Simulation summary

crystal  symmetry  case  functional  remark  defect formation enthalpy with the Fermi energy at midgap [eV]
magnesium aluminium oxide (MgAl2O4)  Cmcm  vacancy on the oxygen sublattice, 8f (0, 0.27, 0.61), growth conditions giving the lowest defect formation energy  r2SCAN with HSE06 band edges  further charges may be stable  1.33
I-copper tungsten sulfide  I-42m  tungsten-on-sulfur antisite defect, optimal growth conditions for forming the defect  r2SCAN+rVV10 with HSE06 band edges  further charges may be stable  7.57
SrZnAsF  P4/nmm  cobalt dopant on a zinc site, optimal growth conditions for forming the defect  r2SCAN with HSE06 band edges  -  0.38
silver metagermanate (Ag2GeO3)  P212121  vacancy on the silver sublattice, 4a site (0.02, 0.1, 0.27), in equilibrium with the host's decomposition products  r2SCAN with HSE06 band edges  -  1.07
Rb4Th2(P2Se6)3  P-1  interstitial hydrogen, optimal growth conditions for forming the defect  r2SCAN+rVV10 with HSE06 band edges  -  1.56
Ba2YTaO6  I4/m  N on O's site, site 4e at 0 0 0.26, in the growth that favours it most  r2SCAN with HSE06 band edges  -  1.39
LiPrO2  P21/c  F on O's site, site 4e at 0.07 0.63 0.8, in the growth that favours it most  r2SCAN with HSE06 band edges  further charges may be stable  -0.91
Ba2PtZrO6  Fm-3m  Zr vacancy, in the growth that favours it most  r2SCAN with HSE06 band edges  further charges may be stable  1.56
Cd3Se2S  Cc  F on Se's site, site 4a at 0.38 0.25 0.63, in the growth that favours it most  r2SCAN+rVV10 with HSE06 band edges  -  0.70
chalcopyrite silver gallium disulfide  -  gallium-on-sulfur antisite defect, optimal growth conditions for forming the defect  r2SCAN with HSE06 band edges  further charges may be stable  2.53
Na2BeSiO4  P21/c  interstitial oxygen, optimal growth conditions for forming the defect  r2SCAN with HSE06 band edges  -  2.62
LiBeP  P4/nmm  sulfur dopant on a phosphorus site, optimal growth conditions for forming the defect  r2SCAN with HSE06 band edges  -  0.93
ZnAl2GeN4  I-42m  lithium dopant on a zinc site, Δμ from equilibrium with the host's decomposition products  r2SCAN with HSE06 band edges  further charges may be stable  1.12
alpha-Sr3(PO4)2  R-3m  Ba on Sr's site, site 3a at 0 0 0, in the growth that favours it most  r2SCAN with HSE06 band edges  further charges may be stable  0.39
ordered AgGa0.5Al0.5Te2  I-4  thulium dopant on a silver site, 2a (0, 0, 0), allowed μ_i giving the lowest defect ΔH_f  r2SCAN+rVV10 with HSE06 band edges  further charges may be stable  2.50
C8H14ClGaN6S2  P-1  S vacancy, site 2i at 0.12 0.62 0.97, in equilibrium with the phases into which the crystal would decompose  r2SCAN+rVV10 with HSE06 band edges  -  1.90